Computed values

Calculations on NbVO₃(OH) in P1 with r2SCAN+rVV10 yield a magnetic moment of 0.00 μB/formula unit.

With vdW-DF-cx, we obtain for CdFe₂O₄ (cadmium ferrite) in Imma a total magnetic moment per formula unit of 0.03 μB.